DFT results

Mg3Ti2O7 [No. 36], p-type conduction
functional: HSE06 + spin-orbit coupling
maximum power factor per unit relaxation time (PF/τ) at 300 K: 9.7 ×10¹⁰ W/(m K² s)
maximum power factor per unit relaxation time (PF/τ) at 600 K: 17 ×10¹⁰ W/(m K² s)
maximum power factor per unit relaxation time (PF/τ) at 900 K: 22 ×10¹⁰ W/(m K² s)

LaHfNbO6 [No. 163], at a temperature of 300 K
functional: r2SCAN
lattice thermal conductivity κ_L of an individual 100 nm crystallite along the a axis: 3.0 W/m-K
b-axis κ_ph within one 100 nm crystallite: 3.0 W/m-K
c-axis lattice thermal conductivity of a single 100 nm grain: 2.4 W/m-K

ordered Mg0.5Cd0.5SnSb2 [No. 82]
functional: HSE06
m_e*: 0.04 mₑ

SnMoO2 [No. 13]
functional: r²SCAN+U+rVV10
phonon free energy F_ph(50 K): 53 meV per atom
phonon free energy F_ph(100 K): 50 meV per atom
phonon free energy F_ph(200 K): 36 meV per atom
phonon free energy F_ph(298 K): 14 meV per atom
phonon free energy F_ph(600 K): -91 meV per atom
phonon free energy F_ph(1000 K): -289 meV per atom

Tl4O3 [No. 11], conduction-band electrons
functional: HSE06 + spin-orbit coupling
maximum power factor per unit relaxation time (PF/τ) at 300 K: 4.7 ×10¹⁰ W/(m K² s)
maximum power factor per unit relaxation time (PF/τ) at 600 K: 16 ×10¹⁰ W/(m K² s)
maximum power factor per unit relaxation time (PF/τ) at 900 K: 30 ×10¹⁰ W/(m K² s)

HfNi4Zn8 [No. 139]
functional: r2SCAN
ρλ along the worst axis: 15.4 ×10⁻¹⁶ Ω m²

amorphous (SiO2)0.718(K2O)0.176(MgO)0.106
functional: r²SCAN+rVV10
remark: a learned potential made the glass; the cells have voids; this method failed its lab check; its conductivities tend to be low
Allen–Feldman κ at 100 K: 0.361 W/m-K
Allen–Feldman κ at 150 K: 0.471 W/m-K
Allen–Feldman κ at 200 K: 0.545 W/m-K
Allen–Feldman κ at 250 K: 0.598 W/m-K
Allen–Feldman κ at 400 K: 0.693 W/m-K
Allen–Feldman κ at 500 K: 0.727 W/m-K

Ba3Ir2Ga [No. 14]
functional: r2SCAN
barium 5d density of states at the Fermi energy per eV per barium atom: 0.36
iridium 5d density of states at the Fermi energy per eV per iridium atom: 0.38
gallium 4s density of states at the Fermi energy per eV per gallium atom: 0.035
gallium 4p density of states at the Fermi energy per eV per gallium atom: 0.55

cubic TiTc(110) on cubic ZnS(110)
functional: r²SCAN+rVV10 with HSE06 band edges
remark: this method failed a lab check: a barrier's change between two metals on one substrate
Schottky barrier to the conduction band: 0.959 eV
Schottky barrier to the valence band: 2.44 eV

Rb4CrNp3S8 [R-3m]
functional: r²SCAN+rVV10
zz component of the Cr electric-field-gradient tensor in its principal axis system: -0.52 ×10²¹ V/m²
Cr quadrupolar asymmetry parameter η_Q: 0.00
unsigned quadrupole coupling constant (QCC) of Cr: 1.89 MHz
Cr NQR frequency ν_NQR (highest line): 0.945 MHz

ScBr3 [No. 148]
functional: GW (G₀W₀@r²SCAN)
calculated smallest direct band-gap energy E_g,dir: 5.58 eV
spectral weight of the quasiparticle peak at the VBM: 0.78
CBM quasiparticle weight Z: 0.74
calculated band gap in the presence of spin-orbit coupling: 5.26 eV
calculated E_g^dir (with SOC): 5.52 eV
experiment: optical gap = 3.5 eV (p to d band edge, approximate, optical absorption)

Sr3V2H2O5 [No. 71], at a temperature of 600 K
functional: r2SCAN
κ_lat: 3.9 W/m-K
k_L (no isotope scattering): 3.9 W/m-K
lattice thermal conductivity of a polycrystal with 100 nm grains: 3.0 W/m-K
phonon thermal diffusivity D_ph: 1.3 mm²/s
heat capacity at constant volume (C_v): 3.01 MJ/(m³ K)
heat-capacity-weighted anharmonic linewidth (% of frequency): 4.6

Ce2SeF4 [R-3m]
functional: r²SCAN+U
closest Ce–F contact distance: 2.39 angstrom
closest Ce–Se contact distance: 3.18 angstrom

InCrTeO6 [No. 163], at a temperature of 300 K
functional: r²SCAN+U
phonon frequency at which cumulative κ_lat reaches 50% of the total: 74 1/cm
phonon frequency at which cumulative κ_lat reaches 90% of the total: 166 1/cm

chalcopyrite CuAlTe2
functional: r²SCAN+rVV10 shifted to the HSE06 gap
calculated absorption threshold measured from the band-gap energy: 0.10 eV
threshold energy for direct absorption of 10 per micrometer: 2.95 eV
direct absorption coefficient at 589 nm: 0.00 per μm
ideal PCE at 0.5 μm absorber thickness (direct transitions only): 14.6 %

Y2PtSe [No. 63]
functional: r2SCAN
plasma frequency: 3.15 eV
√⟨v_F²⟩: 3.75 ×10⁵ m/s
bulk resistivity × electron mean free path: 21.3 ×10⁻¹⁶ Ω m²
lowest free-carrier plasma energy: 1.78 eV
plasma frequency along the direction where it is highest: 3.84 eV
resistivity–mean free path product along the best axis: 16.6 ×10⁻¹⁶ Ω m²

ordered Nb3Te0.5S0.5 [No. 200], 1/1 SL
functional: LDA
enthalpy of formation: -0.22 eV/atom

Ca4GeN4 [P21/c]
functional: r2SCAN
energy above the hull (EAH): 0.0 meV per atom
cohesive energy of the solid: 4.48 eV/atom
mass per unit volume: 3.47 g/cc

YCuS2 [Pnma], (100) surface, 13.3 Å film
functional: HSE06
calculated band gap E_g: 2.89 eV

Ca2AgO3 [No. 12]
functional: r2SCAN
shear modulus of elasticity: 58.4 GPa
modulus of elasticity: 148 GPa
Poisson ratio (ν): 0.27
mass per unit volume: 4.85 g/cc
modulus of hydrostatic compression: 102 GPa
Ranganathan–Ostoja-Starzewski anisotropy index: 0.69

Li2Co3O6 [No. 9]
functional: HSE06
calculated band gap E_g: 2.67 eV

Sc3IrO6 [No. 148]
functional: the study of doping limits (r²SCAN, against HSE06's band edges)
n-type Fermi-level limit below E_C: 2.33 eV
E_pin(p-type) − E_VBM: -1.21 eV
lower of the n-type and p-type doping limits: -1.21 eV

RbNa2LaBr6 [No. 146]
functional: r²SCAN+rVV10
V/N: 34.2 Å³ per atom

SrMnNiAs2 [No. 119]
functional: PBEsol+DMFT
largest long-lived d-shell local moment in the paramagnetic state: 2.616 Bohr magnetons
instantaneous d-shell moment (maximum over sites): 3.045 Bohr magnetons

CsHgZnF6 [No. 74]
functional: r2SCAN
F 2p PDOS per atom integrated over occupied states: 5.7
occupied F 2p band center relative to the Fermi level: -2.64 eV

Sr2Y2Si2O [No. 139]
functional: r2SCAN
shear modulus of elasticity: 44.3 GPa
modulus of elasticity: 107 GPa
Poisson ratio (ν): 0.21
mass per unit volume: 3.98 g/cc
modulus of hydrostatic compression: 59.2 GPa
Ranganathan–Ostoja-Starzewski anisotropy index: 0.33

HfTaNbWC4 [No. 8], -1% strain applied along the [001] axis
functional: PBEsol
near-Fermi-level density of states (DOS, window half-width ≈ 0.2 eV): 0.307 states/eV per atom
elastic strain energy: 1.747 meV per atom
uniaxial stress (tension positive): -5.078 GPa

FeCr2TiO6 [P1]
functional: r²SCAN+U and HSE06
highest LO frequency of the IR-active modes: 754 1/cm

NaCuZr2F11 [No. 2]
functional: LDA+U
maximum atom-resolved spin moment: 0.803 Bohr magnetons

beta-LiAsSe2, Ge substituting for As (Ge_{As}), optimal growth conditions for forming the defect
functional: r²SCAN with HSE06 band edges
energy of defect formation with the Fermi level at the gap centre: 0.85 eV

Sc2Fe5C4 [Fmmm]
functional: r2SCAN
absorptive part of the interband relative permittivity at 3 eV: 15
absorptive part of the interband relative permittivity at 5 eV: 9.8

CaLaS2F [No. 129]
functional: HISS+SOC
calculated minimum direct band gap: 1.247 eV
hole eff. mass (directional harmonic avg.): 1.226 mₑ